Computed values

| crystal | symmetry | theory | result |
|---|---|---|---|
| Sc$_{3}$PdGa$_{2}$ | P4/mmm, #123 | DFT (r2SCAN) | volume per atom 18.4 Å3/atom |
| Nd2MoTe3O12 | Pnma | r2SCAN+rVV10 | average volume of neodymium atoms by Bader partitioning 15.7 Å^3; average volume of molybdenum atoms by Bader partitioning 10.4 Å^3; average volume of tellurium atoms by Bader partitioning 17.0 Å^3; average volume of oxygen atoms by Bader partitioning 14.3 Å^3 |